Computed values

Ni3CuC (Pm-3m) by DFT-r2SCAN → unscreened Drude ħω_p 3.41 eV, lowest plasmon frequency 16.37 eV, −ε_1/ε_2 at 633 nm 0.06, solar absorptance α_s (opaque) 40 %, luminous transmittance of a 10 nm thick film 28 %, average interband dielectric loss factor ε″ over the 800–2500 nm band 48
Gd3GaN (Pm-3m, cubic) by DFT-r2SCAN → unscreened Drude ħω_p 2.90 eV, lowest plasmon frequency 13.31 eV, interband absorption onset energy 0.42 eV, solar absorptance α_s (opaque) 52 %, luminous transmittance of a 10 nm thick film 21 %, average interband dielectric loss factor ε″ over the 800–2500 nm band 13
Sc4MgAl3 (P4/mmm, tetragonal) by DFT-r2SCAN → unscreened Drude ħω_p 3.59 eV, lowest plasmon frequency 13.92 eV, −ε_1/ε_2 at 633 nm 0.09, solar absorptance α_s (opaque) 44 %, luminous transmittance of a 10 nm thick film 20 %, spectral extent of optical hyperbolicity 0.00 eV
Zr3Ir (Cmcm, orthorhombic) by DFT-r2SCAN → unscreened Drude ħω_p 3.14 eV, minimum unscreened ħω_p over polarizations 2.73 eV, lowest plasmon frequency 14.59 eV, −ε_1/ε_2 at 633 nm 0.14, solar absorptance α_s (opaque) 38 %, luminous transmittance of a 10 nm thick film 20 %
Ni3Al9Si (P63/mmc, hexagonal) by DFT-r2SCAN → unscreened Drude ħω_p 4.74 eV, minimum unscreened ħω_p over polarizations 4.48 eV, lowest plasmon frequency 17.89 eV, −ε_1/ε_2 at 633 nm 0.61, solar absorptance α_s (opaque) 25 %, luminous transmittance of a 10 nm thick film 13 %
NiP4 (C2/m) by DFT-r2SCAN → unscreened Drude ħω_p 5.22 eV, minimum unscreened ħω_p over polarizations 4.12 eV, lowest plasmon frequency 20.93 eV, −ε_1/ε_2 at 633 nm 0.05, solar absorptance α_s (opaque) 44 %, luminous transmittance of a 10 nm thick film 39 %
Zr2AlSn3 (Amm2, orthorhombic) by DFT-r2SCAN → unscreened Drude ħω_p 3.28 eV, minimum unscreened ħω_p over polarizations 2.53 eV, lowest plasmon frequency 15.67 eV, solar absorptance α_s (opaque) 46 %, luminous transmittance of a 10 nm thick film 18 %, spectral extent of optical hyperbolicity 0.00 eV
La2Ir3PtSb4 (P-4m2, tetragonal) by DFT-r2SCAN → unscreened Drude ħω_p 3.78 eV, minimum unscreened ħω_p over polarizations 2.65 eV, lowest plasmon frequency 15.90 eV, solar absorptance α_s (opaque) 49 %, luminous transmittance of a 10 nm thick film 36 %, spectral extent of optical hyperbolicity 0.00 eV
Ni5Zn2Al (I4/mmm) by DFT-r2SCAN → unscreened Drude ħω_p 4.09 eV, minimum unscreened ħω_p over polarizations 3.62 eV, lowest plasmon frequency 15.64 eV, −ε_1/ε_2 at 633 nm 0.63, solar absorptance α_s (opaque) 36 %, luminous transmittance of a 10 nm thick film 31 %
Mg2IrGe2 (P4/mbm, tetragonal) by DFT-r2SCAN → unscreened Drude ħω_p 3.81 eV, minimum unscreened ħω_p over polarizations 3.24 eV, lowest plasmon frequency 1.09 eV, interband absorption onset energy 0.78 eV, photon-energy span of the clear window above the plasmon 0.00 eV, solar absorptance α_s (opaque) 55 %
CaCuSi (P63/mmc) by DFT-r2SCAN → unscreened Drude ħω_p 5.17 eV, minimum unscreened ħω_p over polarizations 2.12 eV, lowest plasmon frequency 3.38 eV, photon-energy span of the clear window above the plasmon 0.00 eV, −ε_1/ε_2 at 633 nm 0.74, solar absorptance α_s (opaque) 39 %
CaCuAgGe2 (I-4m2, tetragonal) by DFT-r2SCAN → unscreened Drude ħω_p 5.55 eV, minimum unscreened ħω_p over polarizations 5.14 eV, lowest plasmon frequency 13.70 eV, solar absorptance α_s (opaque) 45 %, luminous transmittance of a 10 nm thick film 40 %, spectral extent of optical hyperbolicity 0.00 eV
La3SbS2 (Immm, orthorhombic) by r²SCAN+rVV10 → unscreened Drude ħω_p 4.31 eV, minimum unscreened ħω_p over polarizations 3.96 eV, lowest plasmon frequency 1.50 eV, photon-energy span of the clear window above the plasmon 0.00 eV, solar absorptance α_s (opaque) 56 %, luminous transmittance of a 10 nm thick film 62 %
BaPdCuGa2 (P4/nmm, tetragonal) by DFT-r2SCAN → unscreened Drude ħω_p 4.61 eV, minimum unscreened ħω_p over polarizations 3.21 eV, lowest plasmon frequency 10.97 eV, −ε_1/ε_2 at 633 nm 1.0, solar absorptance α_s (opaque) 33 %, luminous transmittance of a 10 nm thick film 37 %
La2RhPtGe4 (Amm2, orthorhombic) by DFT-r2SCAN → unscreened Drude ħω_p 4.45 eV, minimum unscreened ħω_p over polarizations 2.47 eV, lowest plasmon frequency 13.28 eV, solar absorptance α_s (opaque) 45 %, luminous transmittance of a 10 nm thick film 31 %, spectral extent of optical hyperbolicity 0.00 eV
YPd4Al8 (I4/mmm, tetragonal) by DFT-r2SCAN → unscreened Drude ħω_p 4.74 eV, minimum unscreened ħω_p over polarizations 4.43 eV, lowest plasmon frequency 16.52 eV, −ε_1/ε_2 at 633 nm 0.18, solar absorptance α_s (opaque) 40 %, luminous transmittance of a 10 nm thick film 26 %